Simulation summary

Au3InO6 (C2/m), temperature: 900, bands: hse06, carriers: electrons, doping: 19
functional: AMSET without the carriers' screening of phonons (r²SCAN's bands fitted to HSE06's, with spin-orbit coupling)
Seebeck coefficient calculated with AMSET at 900 K and an electron concentration of 10¹⁹ cm⁻³: -524 uV/K
maximum n-type power factor at 900 K (AMSET): 7.9 μW/(cm K²)
n-type PF_max at 900 K (AMSET, best axis): 12.4 μW/(cm K²)
AMSET peak σS² along the most favourable axis divided by σS² along the least favourable axis at equal n-type doping and 900 K: 5.9
zT_max (n-type, 900 K, assumed κ_lat): 0.57

Ag2ZnSiTe4 (I-4)
functional: AMSET without the carriers' screening of phonons (r²SCAN's bands fitted to HSE06's, with spin-orbit coupling)
Seebeck coefficient calculated with AMSET at 900 K and an electron concentration of 10¹⁹ cm⁻³: -376 uV/K
Fröhlich scattering rate for electrons in the pristine material at 900 K: 89.6 per ps